Simulation summary

r2SCAN predicts that Ir2 P2 Th1 in #152 has a magnetic moment per formula unit of 0.00 μB. r2SCAN gives Al2 Ba3 Sn2 in #71 a magnetic moment of 0.00 μB per formula unit. PBEsol predicts that As2 Ni3 O8 in #2 (remark: doubtful: two programs disagree under PBEsol; other calculations of this phase find no net moment) has a total magnetic moment of 4.00 μB/formula unit. HSE06 gives BaLa2O4 in Pnma a total magnetic moment of 0.00 μB per formula unit. r2SCAN gives K2Na(O2)2 in Ibam a total magnetic moment of 1.00 μB per formula unit. BLYP predicts that calcite-type FeBO₃ (remark: in its own antiferromagnetic order) has a magnetic moment per formula unit of 0.00 μB. r2SCAN predicts that As1 Mg2 Sb3 Sr2 in #99 has a magnetic moment per formula unit of 0.00 μB. optB88-vdW predicts that Fe5Mn4Pt in P4/mmm (remark: another spin order may be lower) has a net magnetic moment per f.u. of 14.45 Bohr magnetons.